According to r²SCAN, monoclinic KGeBS4 in P21, No. 4 has a conventional cell volume (28 atoms) of 663.3 Å³.
According to vdW-DF3-opt2, SnS2 in Pbcn has a conventional cell volume of 272.0 Å³ and a number of atoms in the cell of 12.
At the PET-OMat-S (machine-learned potential) level, trigonal SrNiPdSi in P-3m1, No. 164 shows a conventional cell volume of 160.3 Å³ and a number of atoms in the cell of 8.
According to PET-OMAD-S (machine-learned potential), rhombohedral ordered CdS0.5Se0.5 in R3m, No. 160 has a conventional cell volume (hexagonal axes, 12 atoms) of 316.7 Å³.
At the GGA-PBEsol level, trigonal In2Ga2Sb3As in P3m1, No. 156 shows a conventional cell volume of 240.3 Å³ and a number of formula units Z of 1.
At the MACE-MPA-0 (machine-learned potential) level, cubic VCu3 in Pm-3m, No. 221 shows a conventional cell volume (Z = 1) of 51.03 Å³.
According to LDA, rhombohedral PbGe2Si3N8 in R-3m, No. 166 has a conventional cell volume (hexagonal axes) of 408.9 Å³ and a number of atoms in the cell of 42.
According to r²SCAN, Hf2ZrNbN3 in R3m has a conventional cell volume (hexagonal axes, 21 atoms) of 276.0 Å³.
According to r²SCAN, trigonal Ba2H3Br in P-3m1, No. 164 has a conventional cell volume (Z = 1) of 131.1 Å³.
At the r²SCAN+rVV10 level, orthorhombic BiGeTe3 in Cmc21, No. 36 shows a conventional cell volume (40 atoms) of 1375 Å³.
According to GGA-PBEsol, rhombohedral bismuth ferrite in R3m, No. 160 (remark: doubtful) has a conventional cell volume (hexagonal axes, Z = 3) of 176.7 Å³ and a volume per atom of 11.78 Å³.
According to PET-MAD-S 1.6 (machine-learned potential), triclinic Zn2PbSiSbP3 in P1, No. 1 has a conventional cell volume (8 atoms) of 186.2 Å³.
According to r²SCAN+rVV10, PtSiS in Pbca has a conventional cell volume (Z = 8) of 395.3 Å³.
At the HSE level, tetragonal Cu2ZnBr4 in P-42m, No. 111 shows a conventional cell volume (Z = 1) of 184.6 Å³.
At the r²SCAN+rVV10 level, monoclinic TlBiO2(NO3)2 in P2/c, No. 13 shows a conventional cell volume of 285.1 Å³ and a number of atoms in the cell of 24.
According to r²SCAN+rVV10, tetragonal NaMgAs in P4/nmm, No. 129 has a conventional cell volume (Z = 2) of 135.8 Å³.
According to GGA-PBEsol, monoclinic Ti6C3N in C2, No. 5 has a conventional cell volume (20 atoms) of 233.6 Å³.
According to r²SCAN+D4, La2GaTe in Cmcm has a conventional cell volume (16 atoms) of 500.1 Å³.
At the GGA-PBEsol level, cubic Cs3SF in Pm-3m, No. 221 shows a conventional cell volume (Z = 1) of 172.0 Å³ and a volume per atom of 34.41 Å³.
At the r²SCAN+D3(BJ) level, Mo3WS4Se4 in R3m shows a conventional cell volume (hexagonal axes) of 686.0 Å³, a number of formula units Z of 3 and a volume per atom of 19.06 Å³.
At the PET-OMat-S (machine-learned potential) level, orthorhombic CoNi3V2Si6 in Fmm2, No. 42 shows a conventional cell volume of 642.0 Å³ and a number of atoms in the cell of 48.
According to optB86b-vdW, tetragonal Ta2Te in P4/nmm, No. 129 has a conventional cell volume (6 atoms) of 129.2 Å³.
At the GGA-PBE level, Ba3Al3SiGe2 in R32 shows a conventional cell volume (hexagonal axes) of 765.7 Å³ and a number of atoms in the cell of 27.
According to GGA-PBE, cubic PbLi2Sn in Fm-3m, No. 225 has a conventional cell volume of 346.0 Å³, a number of atoms in the cell of 16 and a volume per atom of 21.63 Å³.